Q: What does EAM (force field) give for TiMo in Cmmm (remark: doubtful: it relaxed to a cell whose proportions differ from the given one's by over 8%)?
A: The unit-cell volume (4 atoms) is 66.07 Å³.

Task: estimate the r2SCAN+rVV10 result for LiCuS in P6$_3$/mmc.
Answer: unit-cell volume (6 atoms) 86.88 Å³ and volume per atom 14.48 Å³

Q: What does DFT-PBEsol give for CoPd$_2$Al$_3$ in P4/mmm?
A: The unit-cell volume (Z = 1) is 78.99 Å³ and the volume per atom is 13.16 Å³.

Task: estimate the HISS result for NbV$_2$C$_2$ in R$\bar{3}$m.
Answer: unit-cell volume (hexagonal axes) 161.1 Å³ and number of formula units Z 3